| Crystal | Symmetry | Theory | Result |
|---|---|---|---|
| LaPtGe2 | Cmcm | r²SCAN+SOC | unit cell volume (16 atoms) 338.3 Å³ |
| CaGeSe2 | P4/mmm | r²SCAN+rVV10 | unit cell volume 96.12 Å³; number of formula units Z 1 |
| gray antimony (Sb) | - | PBEsol | unit cell volume (hexagonal axes) 177.5 Å³; number of atoms in the cell 6; volume per atom 29.59 Å³ |
| ScNiC2 | Amm2 | r2SCAN | cell volume 84.64 Å³; number of atoms in the cell 8 |